Calculated properties

Calculations on O vacancy in Y3Ga5O12 in Ia-3d with DFT-HSE06 (remark: further charges may be stable) yield a charge-state transition level (+1/+2) referenced to the VBM of 2.96 eV, a charge-state transition level (+1/+2) under the CBM of 2.39 eV, a charge-state transition level (0/+1) referenced to the VBM of 3.07 eV and a donor ionization energy (0/+1) of 2.28 eV.
Calculations on Ga$_8$NP$_7$ in P$\bar{4}$m2, No. 115 with PET-OMat-S (machine-learned potential) yield an orientation-averaged phonon thermal conductivity at 300 K of 51.21 W m-1 K-1, a phonon thermal conductivity κ$_{ph}$ in the plane normal to c at 300 K of 52.22 W m-1 K-1, a lattice thermal conductivity in the c direction at 300 K of 49.18 W m-1 K-1 and an average lattice thermal conductivity of the isotopically pure crystal at 300 K of 53.64 W m-1 K-1.